CaAuAl6 (space group P4/mmm) by r2SCAN → states at the Fermi level 0.15 per eV per atom
antiperovskite Li3OBr (space group Pm-3m) by r2SCAN → vibrational free energy (50 K) 55 meV/atom, vibrational free energy (100 K) 53 meV/atom, vibrational free energy (200 K) 42 meV/atom, vibrational free energy (298 K) 24 meV/atom, vibrational free energy (600 K) -72 meV/atom, vibrational free energy (1000 K) -257 meV/atom
NiZrO3 (space group R-3), +0.5% biaxial strain parallel to (10-10) by PBEsol → lowest optical phonon at the zone centre (negative if imaginary) 162.8 cm⁻¹
GdRuO3 (space group Pnma) by r2SCAN → elastic constant (C44) 48.0 GPa, elastic constant (C55) 105 GPa, elastic constant (C66) 86.2 GPa
CsAgUTe3 (space group Cmcm) by r²SCAN+rVV10 shifted to the HSE06 gap → calculated onset above band gap 0.37 eV, onset of direct absorption at 10 per μm 2.01 eV, direct absorption at 589 nm 12 per μm, efficiency of an ideal solar cell 0.5 μm thick by direct absorption 19.2 %
BaIn2F8 (space group C2/m) by r2SCAN → electron density of states mass 0.49 m_e, effective density of conduction states at 300 K 8.5e+18 per cm³, distance to the next conduction band 2.62 eV, hole mass 8.8 m_e, hole density of states mass 14 m_e, effective density of valence states at 300 K 1.3e+21 per cm³
NbNi4Al5 (space group P4/mmm) by r2SCAN → elastic constant (C11) 255 GPa, elastic constant (C12) 128 GPa, elastic constant (C13) 135 GPa, elastic constant (C33) 237 GPa, elastic constant (C44) 131 GPa, elastic constant (C66) 103 GPa
Pm-3m VTc(110) grown on Imma Zn2SnO4(010) [spinel (110)] by r²SCAN+rVV10 → shortest distance across 1.83 Å, interface dipole 0.583 eV
MnPd12Zn3 (space group P4/mmm) by r2SCAN → magnetisation 0.26 T, spin polarisation at Fermi level -18 %
La2Ni2In (space group P4/mbm) by r2SCAN → highest mode slope 1.9 cm-1/GPa, highest mode Gruneisen parameter 0.90, least Gruneisen parameter of modes from 50 cm-1 0.4, bulk modulus 67 GPa
BaMg3(CO3)4 (space group R32), N dopant on an O site (NO), Wyck. 9e, frac. coords [0.59, 0, 0.5] by r²SCAN with HSE06 band edges → zero phonon line (electron capture at charge 0) 4.22 eV, relaxation energy (electron capture at charge 0) 1.45 eV, mean phonon energy (electron capture at charge 0) 95 meV, classical barrier to nonradiative capture (electron capture at charge 0) 1.32 eV, emission peak if radiative (electron capture at charge 0) 2.77 eV, emission width at 300 K (electron capture at charge 0) 0.90 eV
ordered Sn0.75Ge0.25Te (110) surface (space group P4/mmm), Sn3GeTe4-terminated, with Sn3GeTe4 beneath by r²SCAN+rVV10 → tensile surface stress averaged over directions -0.1 N/m
Zn3Fe2Ga4Te12 (space group I-42m) by HSE06 → calculated band gap 1.21 eV
LaZrIr (space group P4/nmm) by r2SCAN → bulk modulus 98 GPa
Ba2CaCuSb2F14 (space group C2/c) by r²SCAN+U → energy above hull 68 meV/atom, density 4.75 g/cm³, formation energy with spin-orbit coupling -3.156 eV/atom
InAl2B2As5 (space group P1), neutral antisite B on the Al sublattice (BAl) (site 1 of 2), 30-atom supercell by r2SCAN → mean outward shift of the defect site's first shell of neighbours -0.266 Å, largest shift of a host atom 0.277 Å
I41/a CaWO4(001) grown on I41/a AgTcO4(001) by r²SCAN+rVV10 → work of separation 1.11 J/m², shortest distance across 2.46 Å, interface dipole 0.0303 eV
Ca2Mg(CO3)3 (space group P31c) by r2SCAN → electron density of states mass 2.3 m_e, effective density of conduction states at 300 K 8.9e+19 per cm³, distance to the next conduction band 0.00 eV, hole mass 7.3 m_e, hole density of states mass 16 m_e, effective density of valence states at 300 K 1.6e+21 per cm³
Mg4Pt2Ag3 (space group C2/m) by r2SCAN → mean Bader basin volume (Mg) 5.7 Å³, mean Bader basin volume (Pt) 30.4 Å³, mean Bader basin volume (Ag) 22.5 Å³
SrLa2P2N6 (space group P-1) by r2SCAN → quadrupole coupling size (La) 41.9 MHz, highest NQR line (La) 8.08 MHz, field gradient Vzz (P) 10.2 ×10²¹ V/m², field gradient's asymmetry (P) 0.30
LaIrBiO6 (space group P-31c), fixed LaIrSbO6 cell by r2SCAN → density of states within about 0.4 eV of the Fermi level 0.330 states/eV per atom, spin polarisation near the Fermi level -65.54 %, largest spin moment on one atom 0.672 μB
monostrontium ruthenate (space group P63mc), 99Ru Mössbauer parameters by r2SCAN → isomer shift against Ru metal (Ru) -0.22 mm/s, field gradient's asymmetry (Ru) 0.00
tellurium(IV) oxide (space group C2/c), Al dopant on a Te site (AlTe) by r²SCAN+rVV10 with HSE06 band edges (remark: further charges may be stable) → unpaired electrons (charge 0) 1, unpaired electrons (charge -1) 0.00
Fe3Mo2F15 (space group C2/m) by r²SCAN+U (remark: the magnetic order is undecided) → largest atomic moment 4.09 μB, magnetisation 0.00 T, lead of parallel spins over the best other order -72 meV per magnetic atom
rhenium nitride tetrachloride (space group I4) by r²SCAN with spin–orbit coupling (remark: The undoped crystal's own electrons and holes change the coefficient by 10 μV/K or more up to 10¹⁹ per cm³ at 900 K, and the second set's often at heavier doping and lower temperature too. Those values hang on the gap, and on giving electrons and holes the same relaxation time. r2SCAN usually makes a gap too narrow. HSE06 gives these bands a gap of 1.87 eV) → undoped Seebeck coefficient (900 K) 35 μV/K
SnMg3SeTe3 (space group Pmm2) by r2SCAN → volume 34.7 Å³/atom
cobaltous chromate (space group Cmcm) by r²SCAN+U → field gradient Vzz (Co) 8.94 ×10²¹ V/m², field gradient's asymmetry (Co) 0.47, quadrupole coupling size (Co) 90.8 MHz, highest NQR line (Co) 19.0 MHz, field gradient Vzz (Cr) -1.58 ×10²¹ V/m², field gradient's asymmetry (Cr) 0.82
C18H17N3O (space group P21/m) by r²SCAN+rVV10 → energy above hull 167 meV/atom, cohesive energy 5.10 eV/atom, density 1.33 g/cm³
MgIr2S4 (space group Fd-3m) by r2SCAN → net moment 0.00 μB/atom
Sr3HfMn2O9 (space group P-3m1) by r2SCAN (remark: doubtful) → mean electron mass 0.59 m_e
C10H12ClNO2 (space group P-1) by r²SCAN+rVV10 shifted to the HSE06 gap → refractive index at 589 nm (at 20° from b) 1.53, refractive index at 589 nm (at 37° from a) 1.80, refractive index at 589 nm (at 36° from c) 1.94
Rh5Sn (space group C2/m) by r2SCAN → absorption of a small sphere in water (400 to 700 nm) 11 μm²/μm³, absorption of a small sphere in water (700 to 1350 nm) 2.5 μm²/μm³